Calculated properties

We ran DFT (r2SCAN) on intermetallic BaFeSn₃ in I4mm and found that its Bader volume averaged over Ba sites is 27.4 Å³, its Bader volume averaged over Fe sites is 18.0 Å³ and its Bader volume averaged over Sn sites is 29.9 Å³.

We ran DFT (r2SCAN) on zirconium niobium phosphide (ZrNb₂P) in Cmcm and found that its Bader volume averaged over Zr sites is 15.7 Å³, its Bader volume averaged over Nb sites is 18.2 Å³ and its Bader volume averaged over P sites is 18.8 Å³.

We ran DFT (r2SCAN) on La2SeF4 in R-3m and found that its Bader volume averaged over La sites is 18.2 Å³, its Bader volume averaged over Se sites is 32.8 Å³ and its Bader volume averaged over F sites is 12.2 Å³.

When intermetallic CaRh₂Al₃ in Cmcm is calculated with DFT (r2SCAN), the Bader volume averaged over Ca sites is 14.9 Å³, the Bader volume averaged over Rh sites is 30.5 Å³ and the Bader volume averaged over Al sites is 10.8 Å³.

When barium strontium rhodium nitride (BaSrRh₂N₂) in P4̄m2 is calculated with DFT (r2SCAN), the Bader volume averaged over Ba sites is 24.6 Å³, the Bader volume averaged over Sr sites is 17.4 Å³, the Bader volume averaged over Rh sites is 24.4 Å³ and the Bader volume averaged over N sites is 13.0 Å³.

We ran DFT (r2SCAN) on intermetallic LaPt in Cmcm and found that its Bader volume averaged over La sites is 21.7 Å³ and its Bader volume averaged over Pt sites is 28.9 Å³.

When intermetallic SrMgIr₂Ga₂ in P3̄m1 is calculated with DFT (r2SCAN), the Bader volume averaged over Sr sites is 19.7 Å³, the Bader volume averaged over Mg sites is 5.3 Å³, the Bader volume averaged over Ir sites is 28.7 Å³ and the Bader volume averaged over Ga sites is 17.6 Å³.

When Cs₃H₁₈N₉Y₂ in R3̄c is calculated with DFT (r2SCAN), the Bader volume averaged over Cs sites is 36.6 Å³, the Bader volume averaged over Y sites is 13.3 Å³, the Bader volume averaged over N sites is 19.4 Å³ and the Bader volume averaged over H sites is 4.4 Å³.

When palladium silicide (Pd₅Si₃) in C2/c is calculated with DFT (r2SCAN), the Bader volume averaged over Pd sites is 16.1 Å³ and the Bader volume averaged over Si sites is 11.7 Å³.

We ran DFT (r2SCAN) on CoNiZnGe in F-43m and found that its Bader volume averaged over Co sites is 11.4 Å³, its Bader volume averaged over Ni sites is 11.6 Å³, its Bader volume averaged over Zn sites is 10.5 Å³ and its Bader volume averaged over Ge sites is 13.8 Å³.

We ran r2SCAN+U on CuGe₄O₁₂Y₂ in P1̄ and found that its Bader volume averaged over Y sites is 12.6 Å³, its Bader volume averaged over Cu sites is 10.6 Å³, its Bader volume averaged over Ge sites is 7.8 Å³ and its Bader volume averaged over O sites is 15.4 Å³.

When yttrium nickel germanide (YNi₂Ge₃) in I4/mmm is calculated with DFT (r2SCAN), the Bader volume averaged over Y sites is 14.8 Å³, the Bader volume averaged over Ni sites is 14.3 Å³ and the Bader volume averaged over Ge sites is 18.2 Å³.

We ran DFT (r2SCAN) on GeNi₄P₂Sr in P4/mmm and found that its Bader volume averaged over Sr sites is 18.2 Å³, its Bader volume averaged over Ni sites is 12.5 Å³, its Bader volume averaged over Ge sites is 14.4 Å³ and its Bader volume averaged over P sites is 20.9 Å³.

When K2Na2HgP2 in R-3m is calculated with r2SCAN+rVV10, the Bader volume averaged over K sites is 24.0 Å³, the Bader volume averaged over Na sites is 12.3 Å³, the Bader volume averaged over Hg sites is 45.3 Å³ and the Bader volume averaged over P sites is 47.3 Å³.

We ran DFT (r2SCAN) on FSeY in P2₁/m and found that its Bader volume averaged over Y sites is 14.0 Å³, its Bader volume averaged over Se sites is 36.6 Å³ and its Bader volume averaged over F sites is 13.6 Å³.

We ran DFT (r2SCAN) on SrRuRhB2 in I-4m2 and found that its Bader volume averaged over Sr sites is 19.3 Å³, its Bader volume averaged over Ru sites is 19.2 Å³, its Bader volume averaged over Rh sites is 19.0 Å³ and its Bader volume averaged over B sites is 12.5 Å³.